First-principles data

According to SevenNet-0 (machine-learned potential), MnFe<sub>3</sub> (Cmmm) has a unit cell volume (8 atoms) of 86.16 Å³.